r2SCAN+U predicts that MgCrF₆ (space group R3̄, rhombohedral) (600 K) has a median mean free path of heat carriers of 7.1 nm, a median speed of heat-carrying phonons of 3.0 km s⁻¹ and a median heat-carrier lifetime of 2.1 ps. HSE06 hybrid DFT predicts that Mo₂CrMn₃ (space group R3̄m, rhombohedral) (+0.5% biaxial strain parallel to (0001)) has a minimum optical phonon frequency ω_min at the Γ point (imaginary modes negative) of 140.3 1/cm.